With r²SCAN, we obtain for CuAgSn4 [C2/c] a Vzz at the Cu nucleus of -2.63 ×10²¹ V/m², a η of the EFG at Cu of 0.07, an unsigned quadrupole coupling constant (QCC) of Cu of 14.0 MHz, a highest NQR transition frequency for Cu of 7.00 MHz, a Vzz at the Ag nucleus of 2.91 ×10²¹ V/m² and a η of the EFG at Ag of 0.88.
With r²SCAN, we obtain for KYTiO4 [Pbcm] a Vzz at the Ti nucleus of -1.13 ×10²¹ V/m², a η of the EFG at Ti of 0.19, an unsigned quadrupole coupling constant (QCC) of Ti of 6.74 MHz and a highest NQR transition frequency for Ti of 1.44 MHz.
With r2SCAN+rVV10, we obtain for YHCl₂ [P6₃/mmc, #194] a Vzz at the Cl nucleus of 0.58 ×10²¹ V/m², a η of the EFG at Cl of 0.00, an unsigned quadrupole coupling constant (QCC) of Cl of 1.14 MHz and a highest NQR transition frequency for Cl of 0.568 MHz.
With r²SCAN, we obtain for Mg₄Ir₇Sb₆ [Im3̄m, #229] a Vzz at the Mg nucleus of 3.09 ×10²¹ V/m², a η of the EFG at Mg of 0.00, an unsigned quadrupole coupling constant (QCC) of Mg of 14.9 MHz, a highest NQR transition frequency for Mg of 4.46 MHz, a Vzz at the Sb nucleus of -2.61 ×10²¹ V/m² and a η of the EFG at Sb of 0.00.
With r²SCAN, we obtain for LiBa₃RuIrO₉ [P6₃mc, #186] a Vzz at the Li nucleus of 0.024 ×10²¹ V/m², a η of the EFG at Li of 0.00, an unsigned quadrupole coupling constant (QCC) of Li of 0.023 MHz, a highest NQR transition frequency for Li of 0.012 MHz, a Vzz at the Ru nucleus of -1.91 ×10²¹ V/m² and a η of the EFG at Ru of 0.00.
With r2SCAN+rVV10, we obtain for Cs2LiScSb2 [Ibam] a Vzz at the Cs nucleus of -1.08 ×10²¹ V/m², a η of the EFG at Cs of 0.60, an unsigned quadrupole coupling constant (QCC) of Cs of 0.089 MHz, a highest NQR transition frequency for Cs of 0.018 MHz, a Vzz at the Li nucleus of 0.084 ×10²¹ V/m² and a η of the EFG at Li of 0.62.
Calculations on Zr₃Pd₃Bi₄ [I4̄3d, #220] with r²SCAN yield a Vzz at the Zr nucleus of 1.83 ×10²¹ V/m², a η of the EFG at Zr of 0.00, an unsigned quadrupole coupling constant (QCC) of Zr of 7.79 MHz, a highest NQR transition frequency for Zr of 2.34 MHz, a Vzz at the Bi nucleus of -20.9 ×10²¹ V/m² and a η of the EFG at Bi of 0.00.
With r²SCAN, we obtain for Ba₃Au₄Ge₂ [C2/m, #12] a Vzz at the Ge nucleus of -7.74 ×10²¹ V/m², a η of the EFG at Ge of 0.33, an unsigned quadrupole coupling constant (QCC) of Ge of 36.7 MHz and a highest NQR transition frequency for Ge of 6.06 MHz.
Calculations on BaRhAg₂In₄ [R3̄m, #166] with r²SCAN yield a Vzz at the Ba nucleus of -0.04 ×10²¹ V/m², a Vzz at the Rh nucleus of -0.65 ×10²¹ V/m², a η of the EFG at Rh of 0.00, a Vzz at the Ag nucleus of -0.18 ×10²¹ V/m² and a η of the EFG at Ag of 0.00.
Calculations on Ba₂Ni₂Sb₂N [C2/m, #12] with r²SCAN yield a Vzz at the Ba nucleus of 4.60 ×10²¹ V/m², a η of the EFG at Ba of 0.85, an unsigned quadrupole coupling constant (QCC) of Ba of 26.3 MHz, a highest NQR transition frequency for Ba of 14.6 MHz, a Vzz at the Ni nucleus of 1.72 ×10²¹ V/m² and a η of the EFG at Ni of 0.30.
Calculations on RaPb2O2Te [P21/m] with r2SCAN+rVV10 yield a Vzz at the Te nucleus of -17.8 ×10²¹ V/m² and a η of the EFG at Te of 0.35.
Calculations on La₃CoCu [P1̄, #2] with r²SCAN yield a Vzz at the Co nucleus of 10.8 ×10²¹ V/m², a η of the EFG at Co of 0.86, an unsigned quadrupole coupling constant (QCC) of Co of 110 MHz, a highest NQR transition frequency for Co of 21.6 MHz, a Vzz at the Cu nucleus of 6.87 ×10²¹ V/m² and a η of the EFG at Cu of 0.60.
With r²SCAN, we obtain for Ag₄ZrS₄ [I4̄2m, #121] a Vzz at the Zr nucleus of 2.21 ×10²¹ V/m², a η of the EFG at Zr of 0.00, an unsigned quadrupole coupling constant (QCC) of Zr of 9.39 MHz, a highest NQR transition frequency for Zr of 2.82 MHz, a Vzz at the S nucleus of -2.04 ×10²¹ V/m² and a η of the EFG at S of 0.11.
Calculations on TiCu₉ [C2/m, #12] with r²SCAN yield a Vzz at the Ti nucleus of -2.22 ×10²¹ V/m², a η of the EFG at Ti of 0.90, an unsigned quadrupole coupling constant (QCC) of Ti of 13.2 MHz and a highest NQR transition frequency for Ti of 2.59 MHz.
With r²SCAN, we obtain for Y₂Co₁₇H₃ [R3̄m, #166] a Vzz at the Y nucleus of 2.52 ×10²¹ V/m², a η of the EFG at Y of 0.00, a Vzz at the H nucleus of -0.23 ×10²¹ V/m², a η of the EFG at H of 0.01, an unsigned quadrupole coupling constant (QCC) of H of 0.016 MHz and a highest NQR transition frequency for H of 0.012 MHz.
Calculations on V₂W₃Al [C2/m, #12] with r²SCAN yield a Vzz at the Al nucleus of 0.77 ×10²¹ V/m², a η of the EFG at Al of 0.91, an unsigned quadrupole coupling constant (QCC) of Al of 2.75 MHz and a highest NQR transition frequency for Al of 0.737 MHz.
Calculations on LaRh₂Sn₂ [P4/nmm, #129] with r²SCAN yield a Vzz at the La nucleus of 4.66 ×10²¹ V/m², a η of the EFG at La of 0.00, an unsigned quadrupole coupling constant (QCC) of La of 23.2 MHz and a highest NQR transition frequency for La of 4.98 MHz.
With r²SCAN, we obtain for MgZrGaAl [Pmmm] a Vzz at the Mg nucleus of 1.45 ×10²¹ V/m², a η of the EFG at Mg of 0.48, an unsigned quadrupole coupling constant (QCC) of Mg of 6.97 MHz, a highest NQR transition frequency for Mg of 2.01 MHz, a Vzz at the Zr nucleus of 0.92 ×10²¹ V/m² and a η of the EFG at Zr of 0.48.
With r²SCAN, we obtain for Sr₂CeHfO₆ [P2₁/c, #14] a Vzz at the Hf nucleus of 4.14 ×10²¹ V/m², a η of the EFG at Hf of 0.55, an unsigned quadrupole coupling constant (QCC) of Hf of 337 MHz and a highest NQR transition frequency for Hf of 70.0 MHz.
Calculations on Mg₈RhAg₂ [C2/m, #12] with r²SCAN yield a Vzz at the Rh nucleus of -1.78 ×10²¹ V/m², a η of the EFG at Rh of 0.65, a Vzz at the Ag nucleus of 3.95 ×10²¹ V/m² and a η of the EFG at Ag of 0.58.
With r²SCAN, we obtain for Li₂TlRhF₆ [C2/c, #15] a Vzz at the Li nucleus of 0.049 ×10²¹ V/m², a η of the EFG at Li of 0.44, an unsigned quadrupole coupling constant (QCC) of Li of 0.048 MHz, a highest NQR transition frequency for Li of 0.025 MHz, a Vzz at the Tl nucleus of -9.92 ×10²¹ V/m² and a η of the EFG at Tl of 0.61.
With r²SCAN, we obtain for Cr₂MnRu [P4mm, #99] a Vzz at the Mn nucleus of -0.08 ×10²¹ V/m², a η of the EFG at Mn of 0.00, an unsigned quadrupole coupling constant (QCC) of Mn of 0.671 MHz, a highest NQR transition frequency for Mn of 0.201 MHz, a Vzz at the Ru nucleus of -3.77 ×10²¹ V/m² and a η of the EFG at Ru of 0.00.
With r2SCAN+U, we obtain for CsCaNpCl₆ [P3̄1c, #163] a Vzz at the Cs nucleus of -2.21 ×10²¹ V/m², a η of the EFG at Cs of 0.00, an unsigned quadrupole coupling constant (QCC) of Cs of 0.184 MHz, a highest NQR transition frequency for Cs of 0.039 MHz, a Vzz at the Ca nucleus of 0.27 ×10²¹ V/m² and a η of the EFG at Ca of 0.00.
With r²SCAN, we obtain for CuScSnSeS₂ [Cmcm, #63] a Vzz at the S nucleus of 2.50 ×10²¹ V/m², a η of the EFG at S of 0.34, an unsigned quadrupole coupling constant (QCC) of S of 4.20 MHz and a highest NQR transition frequency for S of 2.14 MHz.
Calculations on CuSeS [Pmn21] with r²SCAN yield a Vzz at the S nucleus of 17.2 ×10²¹ V/m², a η of the EFG at S of 0.07, an unsigned quadrupole coupling constant (QCC) of S of 28.9 MHz and a highest NQR transition frequency for S of 14.5 MHz.
With r2SCAN+rVV10, we obtain for CsRbTlSb [Imm2] a Vzz at the Cs nucleus of 8.05 ×10²¹ V/m², a η of the EFG at Cs of 0.15, an unsigned quadrupole coupling constant (QCC) of Cs of 0.668 MHz, a highest NQR transition frequency for Cs of 0.143 MHz, a Vzz at the Rb nucleus of -1.54 ×10²¹ V/m² and a η of the EFG at Rb of 0.40.
Calculations on La₄Te₃S₄ [C2/m, #12] with r2SCAN+rVV10 yield a Vzz at the La nucleus of 5.22 ×10²¹ V/m², a η of the EFG at La of 0.25, an unsigned quadrupole coupling constant (QCC) of La of 26.0 MHz and a highest NQR transition frequency for La of 5.54 MHz.
With r2SCAN+rVV10, we obtain for Na₂LiInSb₂ [Ibam, #72] a Vzz at the Na nucleus of 0.59 ×10²¹ V/m², a η of the EFG at Na of 0.73, an unsigned quadrupole coupling constant (QCC) of Na of 1.48 MHz, a highest NQR transition frequency for Na of 0.806 MHz, a Vzz at the Li nucleus of 0.05 ×10²¹ V/m² and a η of the EFG at Li of 0.77.
With r²SCAN, we obtain for La2RhGa [P21/m] a Vzz at the Rh nucleus of -13.2 ×10²¹ V/m², a η of the EFG at Rh of 0.56, a Vzz at the Ga nucleus of 5.47 ×10²¹ V/m², a η of the EFG at Ga of 0.26, an unsigned quadrupole coupling constant (QCC) of Ga of 22.6 MHz and a highest NQR transition frequency for Ga of 11.4 MHz.
With r2SCAN+rVV10, we obtain for RbFeCrTe3 [P21/m] a Vzz at the Rb nucleus of -2.77 ×10²¹ V/m², a η of the EFG at Rb of 0.52, an unsigned quadrupole coupling constant (QCC) of Rb of 8.95 MHz, a highest NQR transition frequency for Rb of 4.67 MHz, a Vzz at the Fe nucleus of -3.97 ×10²¹ V/m² and a η of the EFG at Fe of 0.58.
With r²SCAN, we obtain for La2Ir2Au [Immm] a Vzz at the La nucleus of 9.39 ×10²¹ V/m², an unsigned quadrupole coupling constant (QCC) of La of 46.8 MHz and a highest NQR transition frequency for La of 9.74 MHz.
With r²SCAN, we obtain for CaSc₂Pt₂ [I4/mmm, #139] a Vzz at the Ca nucleus of 1.08 ×10²¹ V/m², a η of the EFG at Ca of 0.00, an unsigned quadrupole coupling constant (QCC) of Ca of 1.06 MHz, a highest NQR transition frequency for Ca of 0.228 MHz, a Vzz at the Sc nucleus of 1.79 ×10²¹ V/m² and a η of the EFG at Sc of 0.00.